DFT-r2SCAN run on Li6 O6 Os1 Rb1 (#166) finished: total spin moment per formula unit = 0.00 μB
DFT-r2SCAN run on Cu1 Hg1 Li1 S2 (#156) finished: total spin moment per formula unit = 0.00 μB
DFT-r2SCAN run on CuCd2GaS4 (P2) finished: total spin moment per formula unit = 0.00 μB
SCAN run on MoPt2-type VPt2 (#71) (remark: in its own antiferromagnetic order) finished: total spin moment per formula unit = 0.00 μB
DFT-r2SCAN run on Mg8 Tm1 (#162) (remark: 4f moments left out) finished: total spin moment per formula unit = 0.00 μB
r2SCAN+U run on As2 Ba1 Mo1 O8 (#147) finished: total spin moment per formula unit = 0.00 μB
DFT-r2SCAN run on NiPt2Zn (P4/mmm) finished: total spin moment per formula unit = 1.22 μB
DFT-PBE run on Ba1 P2 Rh2 (#139) finished: total spin moment per formula unit = 0.00 μB
r2SCAN+U run on F4 Li1 Mo1 (#109) finished: total spin moment per formula unit = 0.00 μB
DFT-r2SCAN run on Mg5 Ni3 Sb1 (#1) finished: total spin moment per formula unit = 0.00 μB
DFT-r2SCAN run on Cr2 Ga2 La1 (#139) finished: total spin moment per formula unit = 0.00 μB
TM run on Cr4Al11 (P-1) (remark: other calculations of this phase find no net moment) finished: total spin moment per formula unit = 4.66 μB
DFT-PBEsol run on Y2AuSn (Amm2) finished: total spin moment per formula unit = 0.00 μB
DFT-r2SCAN run on Heusler Ni2FeAl finished: total spin moment per formula unit = 3.8 μB
DFT-PBEsol run on B2 CoSi finished: total spin moment per formula unit = 0.51 μB
r2SCAN+U run on Ni1 O6 Os1 Sr2 (#148) finished: total spin moment per formula unit = 4.0 μB
DFT-r2SCAN run on Cd1 Lu2 O6 Ti1 (#6) finished: total spin moment per formula unit = 0.00 μB
DFT-r2SCAN run on Cr2 Pt1 Se2 Te4 (#156) (remark: another spin order may be lower) finished: total spin moment per formula unit = 5.30 μB
DFT-PBEsol run on Y2Mo2O7 (Fd-3m) finished: total spin moment per formula unit = 4.00 μB
DFT-r2SCAN run on N3 Sr2 Y2 (#166) finished: total spin moment per formula unit = 0.00 μB
DFT-r2SCAN run on Co1 Fe1 Sn1 Zr1 (#216) finished: total spin moment per formula unit = 0.00 μB
r2SCAN+U+rVV10 run on Br6 Cs2 Ti1 Tl1 (#2) finished: total spin moment per formula unit = 1.0 μB
r2SCAN+U run on Ce3(PO4)4 (P1) finished: total spin moment per formula unit = 0.00 μB
WC run on Ba1 Ce2 Se3 (#164) (remark: other calculations of this phase find no net moment) finished: total spin moment per formula unit = 1.97 μB